Within r2SCAN, cubic Re-Al compound ReAl₁₂ (#204) is found to have a colour CIELAB (L*) of 87, a colour CIELAB (a*) of 1, a colour CIELAB (b*) of 1 and a colour CIELAB (C*) of 1.
tetragonal LaRh₂B₂C (#139) was studied in r2SCAN, where its colour CIELAB (L*) equals 75, its colour CIELAB (a*) equals 0.00, its colour CIELAB (b*) equals -1 and its colour CIELAB (C*) equals 1.
Within r2SCAN, orthorhombic hafnium cobalt arsenide HfCoAs (#62) is found to have a colour CIELAB (L*) of 75, a colour CIELAB (a*) of 3, a colour CIELAB (b*) of 1 and a colour CIELAB (C*) of 3.
Ti4ZnInN2 (P-6m2) was studied in r2SCAN, where its colour CIELAB (L*) equals 77, its colour CIELAB (a*) equals -4, its colour CIELAB (b*) equals 1 and its colour CIELAB (C*) equals 4.
hexagonal Zr-Ru-Al compound Zr₆Ru₅Al₇ (#193) was studied in r2SCAN, where its colour CIELAB (L*) equals 79, its colour CIELAB (a*) equals 1, its colour CIELAB (b*) equals 4 and its colour CIELAB (C*) equals 5.
monoclinic La₆IrSe₃S₂ (#12) was studied in r²SCAN+rVV10, where its colour CIELAB (L*) equals 49, its colour CIELAB (a*) equals 5, its colour CIELAB (b*) equals -18 and its colour CIELAB (C*) equals 18.
Within r2SCAN, monoclinic Ta-Nb-W compound Ta₂Nb₅W₅ (#12) is found to have a colour CIELAB (L*) of 79, a colour CIELAB (a*) of 1, a colour CIELAB (b*) of 2 and a colour CIELAB (C*) of 2.
monoclinic Sr-Pt-Sn compound Sr₂PtSn (#11) was studied in r2SCAN, where its colour CIELAB (L*) equals 69, its colour CIELAB (a*) equals 7, its colour CIELAB (b*) equals 7 and its colour CIELAB (C*) equals 10.
orthorhombic Rb-Au-Cd compound Rb₄Au₃Cd (#25) was studied in r2SCAN, where its colour CIELAB (L*) equals 62, its colour CIELAB (a*) equals -5, its colour CIELAB (b*) equals -3 and its colour CIELAB (C*) equals 6.
Within r2SCAN, tetragonal ordered Ba₀.₈Ca₀.₂Mg (#123) is found to have a colour CIELAB (L*) of 79, a colour CIELAB (a*) of -4, a colour CIELAB (b*) of 1 and a colour CIELAB (C*) of 4.
Within r2SCAN, orthorhombic W-Ir compound WIr₂ (#63) is found to have a colour CIELAB (L*) of 80, a colour CIELAB (a*) of 0.00, a colour CIELAB (b*) of -1 and a colour CIELAB (C*) of 1.
Within r2SCAN, orthorhombic scandium zirconium germanide ScZrGe₄ (#38) is found to have a colour CIELAB (L*) of 79, a colour CIELAB (a*) of 2, a colour CIELAB (b*) of 2 and a colour CIELAB (C*) of 3.
Within r2SCAN, orthorhombic Zr₃PdPt₂InAl₂ (#38) is found to have a colour CIELAB (L*) of 81, a colour CIELAB (a*) of -2, a colour CIELAB (b*) of 6 and a colour CIELAB (C*) of 6.
tetragonal lanthanum platinum aluminum germanide LaPtAlGe₂ (#107) was studied in r2SCAN, where its colour CIELAB (L*) equals 79, its colour CIELAB (a*) equals 1, its colour CIELAB (b*) equals 6 and its colour CIELAB (C*) equals 6.
Within r2SCAN, orthorhombic cadmium palladium platinum oxide CdPd₂PtO₆ (#65) is found to have a colour CIELAB (L*) of 73, a colour CIELAB (a*) of -1, a colour CIELAB (b*) of 7 and a colour CIELAB (C*) of 7.
Within r2SCAN, orthorhombic Ag-Au compound AgAu₅ (#38) is found to have a colour CIELAB (L*) of 83, a colour CIELAB (a*) of 14, a colour CIELAB (b*) of 13 and a colour CIELAB (C*) of 19.
Within r2SCAN, monoclinic Pd-Ag-Au compound Pd₄Ag₃Au₂ (#12) is found to have a colour CIELAB (L*) of 81, a colour CIELAB (a*) of 1, a colour CIELAB (b*) of 4 and a colour CIELAB (C*) of 4.
Within r2SCAN, tetragonal Ti-Ru-Zn compound Ti₅Ru₄Zn (#123) is found to have a colour CIELAB (L*) of 81, a colour CIELAB (a*) of 1, a colour CIELAB (b*) of -1 and a colour CIELAB (C*) of 1.
tetragonal strontium copper silicide SrCu₉Si₄ (#140) was studied in r2SCAN, where its colour CIELAB (L*) equals 81, its colour CIELAB (a*) equals -3, its colour CIELAB (b*) equals 3 and its colour CIELAB (C*) equals 4.
Within r2SCAN, hexagonal lanthanum cobalt silicide LaCo₃Si₂ (#191) is found to have a colour CIELAB (L*) of 74, a colour CIELAB (a*) of 0.00, a colour CIELAB (b*) of 6 and a colour CIELAB (C*) of 6.
tetragonal Mg-Ni-Rh-Zn compound Mg₂Ni₂RhZn₅ (#127) was studied in r2SCAN, where its colour CIELAB (L*) equals 77, its colour CIELAB (a*) equals -2, its colour CIELAB (b*) equals 7 and its colour CIELAB (C*) equals 7.
tetragonal calcium palladium antimonide Ca₂Pd₃Sb₄ (#139) was studied in r2SCAN, where its colour CIELAB (L*) equals 77, its colour CIELAB (a*) equals 3, its colour CIELAB (b*) equals 19 and its colour CIELAB (C*) equals 20.
Within r2SCAN, cubic Mg-Zr-Co-Rh compound MgZrCoRh (#216) is found to have a colour CIELAB (L*) of 77, a colour CIELAB (a*) of 2, a colour CIELAB (b*) of 7 and a colour CIELAB (C*) of 7.
Within r2SCAN, tetragonal Nb-Pd-Au compound NbPd₆Au (#123) is found to have a colour CIELAB (L*) of 85, a colour CIELAB (a*) of -1, a colour CIELAB (b*) of 3 and a colour CIELAB (C*) of 3.
tetragonal Mg-Ga-Sn compound Mg₂Ga₉Sn (#123) was studied in r2SCAN, where its colour CIELAB (L*) equals 96, its colour CIELAB (a*) equals 0.00, its colour CIELAB (b*) equals 0.00 and its colour CIELAB (C*) equals 0.00.
In2Sn5 (Immm) was studied in r2SCAN, where its colour CIELAB (L*) equals 94, its colour CIELAB (a*) equals 0.00, its colour CIELAB (b*) equals 0.00 and its colour CIELAB (C*) equals 0.00.
Within r2SCAN, LaRuIrGe2 (I-4m2) is found to have a colour CIELAB (L*) of 72, a colour CIELAB (a*) of 0.00, a colour CIELAB (b*) of 2 and a colour CIELAB (C*) of 2.
Within r2SCAN, orthorhombic Ti-Ni-Rh compound Ti₂NiRh₅ (#55) is found to have a colour CIELAB (L*) of 84, a colour CIELAB (a*) of 4, a colour CIELAB (b*) of -5 and a colour CIELAB (C*) of 6.
SmMg2Cu9 (P63/mmc) was studied in r2SCAN, where its colour CIELAB (L*) equals 85, its colour CIELAB (a*) equals 6, its colour CIELAB (b*) equals 6 and its colour CIELAB (C*) equals 9.
Within r2SCAN, monoclinic platinum zinc silicide Pt₈Zn₂Si (#12) is found to have a colour CIELAB (L*) of 82, a colour CIELAB (a*) of -1, a colour CIELAB (b*) of 3 and a colour CIELAB (C*) of 3.
orthorhombic Ni-Pt compound NiPt₂ (#71) was studied in r2SCAN, where its colour CIELAB (L*) equals 87, its colour CIELAB (a*) equals 0.00, its colour CIELAB (b*) equals 5 and its colour CIELAB (C*) equals 5.
cubic Y-Zn compound YZn₂ (#227) was studied in r2SCAN, where its colour CIELAB (L*) equals 83, its colour CIELAB (a*) equals -3, its colour CIELAB (b*) equals 18 and its colour CIELAB (C*) equals 18.